{"compound": "Ca2O4Zr", "space_group": "P4_122", "method": "r²SCANh", "static permittivity": 12}
{"compound": "triclinic Ag2Mo2O7", "method": "HSE06+D3", "static permittivity": 16, "measured": "static permittivity 13.3 (ceramic, microwave, sintered at 460 C)"}
{"compound": "B3Ba5BrO9", "space_group": "C222_1", "method": "r²SCAN", "static permittivity": 12}
{"compound": "CaO6WZn2", "space_group": "R3", "method": "GGA-PBEsol", "static permittivity": 21}